* monoclinic Hf$_{5}$CN$_{4}$ (space group C2/m, No. 12): PBEsol cell volume 231.6 Å³, number of formula units Z 2